Sr2MgGe2O7 melilite by r2SCAN → volume per atom 14.8 Å^3/atom
hcp Gd by HSE03 → DOS within ~0.2 eV of E_F 0.593 states/eV per atom, spin polarisation of the electronic states near the Fermi level -4.06 %, maximum site-projected spin moment 7.136 μ_B [experimental value: ordered moment 6.44 μB (single crystal, for Gd, local 4f moment by spin density integration, below saturation at unstated measurement temperature, excludes conduction electron polarization, polarized neutron diffraction)]
CrV3Sb2(PO4)6 [P1] by r2SCAN+U → effective mass of holes at an angle of 5° to [1−11] 6.4 mₑ, effective mass of holes at an angle of 5° to [11−1] 27 mₑ
Sc2ZnC [P63/mmc] by r2SCAN → ρλ product along the least favorable axis 113 ×10⁻¹⁶ Ω m²
Mg3ZnO4 [Pmmm] by r2SCAN → highest polar LO phonon frequency 687 cm⁻¹
hexagonal InGaO3 [P63/mmc], Si dopant on a Ga site by DD-RSH-CAM → (+1/0) CTL above the VBM 4.46 eV, (+1/0) CTL below the CBM 0.02 eV
Fr2YInBr6 [Fm-3m] by r2SCAN+rVV10 → m_e* (DOS) 1.9 mₑ, N_C (300 K) 6.8e+19 cm^-3, energy difference between the first and second conduction bands 0.18 eV, hole effective mass 0.59 mₑ, m_h* (DOS) 1.4 mₑ, N_v at 300 K 4e+19 cm^-3
chalcopyrite BeSnAs2 [I-42d] by AMSET without the carriers' screening of phonons (r2SCAN's bands fitted to HSE06's, with spin-orbit coupling) → μ_p at 900 K from AMSET 88 cm²/(V s), maximum p-type power factor at 900 K from AMSET 55.5 μW/(cm K²), Seebeck coefficient calculated with AMSET at 900 K and a hole concentration of 10¹⁹ cm⁻³ 410 uV/K, dimensionless figure of merit at 900 K, optimized over hole concentration, for an assumed phonon thermal conductivity 1.72, second-best-axis μ_p at 900 K computed with AMSET 92 cm²/(V s), inverse hole lifetime due to polar phonons in the impurity-free crystal at 900 K 42.0 per ps